Calculated properties

At the r2SCAN+U level, BiTiWO6 (C2) shows an EFG Vzz (Bi) of -7.05 ×10²¹ V/m², a Bi quadrupolar asymmetry parameter ηQ of 0.37, a modulus of the bismuth nuclear quadrupole coupling e²Qq/h of 71.9 MHz and a highest Bi NQR frequency of 11.8 MHz.